Simulation summary

trigonal Ba3In2TeO9 (space group P-3m1) / DFT-r2SCAN / shear modulus: 74.6 GPa / Young's modulus: 188 GPa / Poisson ratio: 0.26 / density: 6.96 g/cm³ / hydrostatic bulk modulus: 133 GPa / universal anisotropy index: 0.04
hexagonal LaMgZn4 intermetallic (space group P6/mmm) / DFT-r2SCAN / formation energy: -0.33 eV/atom